Simulation summary

intermetallic YRuZn<sub>2</sub> in I4/mmm, #139 was studied in PET-OMAD-S (machine-learned potential), where its enthalpy of formation equals -0.27 eV/atom.